## CO2 in C2
N12 results
remark: doubtful: it includes the strain energy of another functional's geometry
formation enthalpy: -0.94 eV/atom